* Li<sub>2</sub>SO<sub>4</sub>·H<sub>2</sub>O (space group #4): DFT (r2SCAN) hole mass (at 17° from [101]) 19 m_e, hole mass (at 6° from [10−1]) 36 m_e, hole mass (along b) 43 m_e